DFT results

crystal & symmetry & case & functional & remark & result \\
\hline
ordered InSb$_{0.25}$As$_{0.75}$ & #215 & - & r2SCAN with spin-orbit coupling & - & signed inversion gap at the r2SCAN level (positive if normal, negative if inverted) -0.19 eV \\
La2Pt4CuSi3 & P-4m2 & - & r2SCAN & metallic, and in good metals electrons carry most of the heat & Pugh ratio (K/G) 3.83; longitudinal acoustic velocity 4.31 km/s; transverse speed of sound 1.89 km/s; v$_{m}$ 2.14 km/s; Debye temperature 242 K; κ$_{min}$ 0.65 W/(m·K) \\
Cr$_{3}$HfN$_{2}$ & #99 & - & PET-OMat-S (machine-learned potential) & - & formation energy per atom -0.68 eV/atom \\
BEu$_{2}$IN$_{2}$ & #11 & - & r2SCAN & - & hydrostatic pressure coefficient of the energy gap 46.3 meV/GPa; calculated V(dE_g/dV) -1.73 eV; calculated hydrostatic deformation potential of the lowest direct gap (dE/d ln V) -2.10 eV; d(log moment)/d(log volume) 0.01; bulk modulus 37.4 GPa \\
AsSbSe$_{2}$Te & #160 & - & r2SCAN+rVV10 & - & formation energy per atom -0.16 eV/atom \\
AgPt$_{4}$ & #166 & - & r2SCAN & - & D(E$_{F}$) 1.24 per eV per atom \\
Na2LiBi & P63/mmc & - & HSE06 & - & calculated min. direct gap 0.53 eV; calculated E$_{g}$ (with SOC) 0.00 eV \\
Cd$_{3}$Se$_{2}$Sn$_{3}$Te$_{4}$ & #12 & using the Pb$_{3}$Sn$_{3}$Se$_{2}$Te$_{4}$ cell parameters & r2SCAN & - & lowest ω$_{opt}$(Γ) (< 0 if imaginary) -89.56 1/cm \\
Co$_{2}$CrNi$_{9}$ & #123 & - & r2SCAN & - & magnetic moment 1.07 μB per atom \\
MnRuO3(SO4) & P-1 & - & r2SCAN+U+rVV10 & the magnetic order is undecided & magnetic moment 0.20 μB per atom \\
Cu$_{2}$MgSSiTe$_{3}$ & #8 & F dopant on a Te site, 4b site (0.13, 0.24, 0.74), under growth conditions most favorable to the defect & r2SCAN+rVV10 with HSE06 band edges & - & energy of formation for net charge +1 with the electron chemical potential at the VBM 1.57 eV; energy of formation for net charge -1 with the electron chemical potential at the VBM 3.31 eV \\
P-6m2 NbN(10-10) on P212121 BaSiO3(001) & - & - & r2SCAN+rVV10 with HSE06 band edges & this method failed a lab check: a barrier's change between two metals on one substrate & electron Schottky barrier 2.93 eV; hole Schottky barrier 3.53 eV \\